With r²SCAN, we obtain for rhombohedral rubidium germanium tribromide an energy of formation of -1.18 eV per atom.